{"formula": "monoclinic Ti₂W₂CoPt₃Si₈", "sg": "C2/m", "case": "under 8 GPa pressure", "xc": "DFT (PBEsol)", "longest distance from Pt to its first shell of neighbours [Å]": 2.505, "change in volume [%]": -4.072}
{"formula": "triclinic Pd₈Ni₃Pt", "sg": "P1", "xc": "DFT (PBEsol)", "longest distance from Pt to its first shell of neighbours [Å]": 2.903}